Simulation summary

| formula | space group | case | method | remark | result |
|---|---|---|---|---|---|
| BaGa2TeO6 | C2/c | - | HSE06 | - | calculated lowest direct bandgap 4.47 eV; calculated Eg (with SOC) 4.41 eV; calculated SOC-corrected minimum direct gap 4.44 eV |
| MoCuAl2 | P4/mmm | +2.4% biaxial strain in the (100) plane, other dimensions held | r2SCAN | - | near-Fermi-level density of states (DOS, window half-width ≈ 0.2 eV) 0.677 states/eV per atom; ⟨vF⟩ 3.197 10⁵ m/s; energy difference ΔE with respect to the unstrained lattice 16.37 meV per atom; mean in-plane stress (negative in compression) 7.523 GPa |
| Ra2Pb3O8 | C2/m | - | r2SCAN | - | volume per atom 18.5 A^3/atom |
| TaON | I41md | - | r2SCAN | - | frequency of the strongest Raman-active phonon 696 cm-1; % of total integrated Raman intensity in the dominant peak 33; differential Raman cross section per unit volume of the strongest line 2200 ×10⁻⁹ per cm per sr; combined scattering efficiency of all Raman-active modes 6900 ×10⁻⁹ per cm per sr; average ion-clamped dielectric constant 6.69 |
| Sr2OI2 | Ibam | - | r2SCAN+rVV10 | - | conduction-band density-of-states effective mass 0.52 m_e; CB effective density of states at 300 K 9.4e+18 cm^-3; energy difference between the first and second conduction bands 1.17 eV; hole eff. mass 1.4 m_e; effective hole mass for density of states calculations 3.2 m_e; effective density of states in the valence band at 300 K 1.4e+20 cm^-3 |
| Rh3Zn2In2 | C2/m | - | r2SCAN | - | bulk modulus 119 GPa |
| Ag7ScF12 | R-3 | - | r2SCAN | - | Ag 4d partial density of states at the Fermi level per eV per Ag atom 0.50; Sc 3d partial density of states at the Fermi level per eV per Sc atom 0.013; F 2p partial density of states at the Fermi level per eV per F atom 0.12 |
| vertical GaGeTe/PdS2 heterostructure of monolayers | - | - | r2SCAN+rVV10 with HSE06 band edges | this method failed a lab check: barrier for holes | valence band offset (bottom layer relative to the top layer) -0.873 eV |
| CrNi7 | P-6m2 | point defect Co_Ni (site 3 of 3), 1 of 21 replaced | r2SCAN | - | near-Fermi-level density of states (DOS, window half-width ≈ 0.4 eV) 1.267 states/eV per atom; spin polarisation of the electronic states near the Fermi level -29.60 %; M_tot per cell 22.12 μ_B; largest atomic spin magnetic moment 2.647 μ_B |
| half-Heusler ScPtSb | - | - | r2SCAN | - | volume per atom 21.4 A^3/atom |
| Si39C41 | P-4m2 | - | HSE06 | - | calculated energy gap 2.19 eV |
| Nd3GaO6 | Cmc21 | evaluated at temperature T = 600 K | r2SCAN | - | third-order force as a percentage of the second-order force for classical thermal displacements 24; four-phonon share of heat-carrying phonon scattering in per cent 9; percentage contribution of tunneling to thermal conductivity 21 |
| Ru3CoAl4 | P4/mmm | point defect Pt_Co, 1 of 4 replaced | r2SCAN-L | - | near-Fermi-level density of states (DOS, window half-width ≈ 0.4 eV) 0.655 states/eV per atom |
| KRbGeI4 | Cmcm | - | r2SCAN | - | electron band mass 0.15 m_e |
| CdZnTe2 | P3m1 | mobile electrons | r2SCAN + spin-orbit coupling | - | highest power factor normalised by the relaxation time at 900 K with a Seebeck coefficient of magnitude no less than 100 microvolts per K 6.5 ×10¹⁰ W/(m K² s) |
| SrGeIrO6 | P-31c | - | r2SCAN shifted to the HSE06 gap | - | ordinary refractive index at 589 nm 3.35; n (E ∥ c, λ = 589 nm) 2.29 |